compound  space group  system  functional  result
CaRhSiN  P4/nmm  -  r²SCAN  atomic volume 15.6 Å3/atom
Ti₂Ge₅C₇  #160  +2.4% biaxial strain in the (0001) plane, other dimensions held  r²SCAN  average nearest-neighbour interatomic distance 2.012 Å; shortest C–X distance (X in the first shell) 1.977 Å; longest center-to-vertex distance in the C coordination polyhedron 2.076 Å